Q: What does GGA-PBEsol give for Ag2LaSi2 in P4/mmm?
A: The resistivity times mean free path, ρλ (along c) is 9.659 10⁻¹⁶ Ω m².

Task: estimate the r²SCAN result for hexagonal AuInSn in P63mc, hexagonal.
Answer: resistivity times mean free path, ρλ (along c) 11.81 10⁻¹⁶ Ω m²

Q: What does r²SCAN give for tetragonal Sr2CaLaIr in P4/mmm, tetragonal?
A: The resistivity times mean free path, ρλ (along c) is 30.72 10⁻¹⁶ Ω m².

Task: estimate the r²SCAN result for tetragonal Hf3Mo2Pd in P4/mmm, tetragonal.
Answer: resistivity times mean free path, ρλ (along c) 14.58 10⁻¹⁶ Ω m²